Computed values

| formula | space group | system | theory | remark | result |
|---|---|---|---|---|---|
| Zr2Br3Cl3 | P-62m, hexagonal | - | r2SCAN+rVV10 | - | occupation n_4d per Zr atom 2.5; centre of gravity of the occupied Zr 4d states with respect to the top of the valence band -4.30 eV; occupation n_4p per Br atom 5.3; centre of gravity of the occupied Br 4p states with respect to the top of the valence band -4.56 eV; occupation n_3p per Cl atom 5.3; centre of gravity of the occupied Cl 3p states with respect to the top of the valence band -5.50 eV |
| Sn4SbAsTe2 | P2/m, monoclinic | - | r2SCAN+rVV10 | - | bandwidth of hyperbolic dispersion 0.00 eV; average imaginary part of the interband relative permittivity (800–2500 nm) 28 |
| a-Sn15.9Ga11In5.7Zn5.3O62.1 | - | - | r2SCAN+rVV10 | a learned potential made the glass | average Born effective charge of Ga 3.04 e; average Born effective charge of In 3.36 e; average Born effective charge of O -2.07 e; average Born effective charge of Sn 4.05 e; average Born effective charge of Zn 2.18 e |
| ScNi4Sb | F-43m, cubic | - | r2SCAN | - | Sc 3d contribution to N(EF) in states per eV per Sc atom 0.18; Ni 3d contribution to N(EF) in states per eV per Ni atom 0.67; Sb 5s contribution to N(EF) in states per eV per Sb atom 0.004; Sb 5p contribution to N(EF) in states per eV per Sb atom 0.30 |
| In5P4Sb | Imm2, orthorhombic | (100)-plane biaxial strain: -3.6% | r2SCAN | without LO-TO splitting | top zone-centre optical mode 353 cm-1 |
| Nd2Ni2Al | Immm, orthorhombic | (101) facet, terminated by a half-occupied layer of Ni over Nd | r2SCAN | - | mean in-plane tensile surface stress 0.8 N/m |
| Ir2AuZn3 | Cmmm | (110) surface, ending in half a plane of Au over Zn | r2SCAN | - | E_surf 1.77 J/m2 |
| FePtCu2 | I-4m2, tetragonal | - | r2SCAN | - | Fe-site μ_spin magnitude (incl. SOC) 3.31 Bohr magnetons; Pt-site μ_spin magnitude (incl. SOC) 0.31 Bohr magnetons; total spin moment (SOC included) 3.66 μB per formula unit |
| Ba3Ge2Si2 | Immm, orthorhombic | (001)-plane biaxial strain: +2.25% | r2SCAN | - | a 4.286 Å; b-axis length 5.207 Å; c lattice constant 19.05 Å; mass density 4.792 g/cc; mean nearest-neighbour distance 2.904 Å; shortest bond length from Ge to its first coordination sphere 2.524 Å |
| Sr5Bi2Te2 | Cmce, orthorhombic | - | r2SCAN+rVV10 | - | mass density 5.60 g/cc; formation energy with respect to competing phases 47 meV atom⁻¹; crystal binding energy relative to isolated atoms 3.70 eV atom⁻¹ |
| CaMnTe2 | P-3m1, trigonal | - | r2SCAN+rVV10 | - | splitting between the top valence band and the next same-spin band 0.17 eV |
| WNi4Ru | F-43m, cubic | - | r2SCAN | - | electronic density of states at the Fermi level N(EF) 0.46 per eV per atom |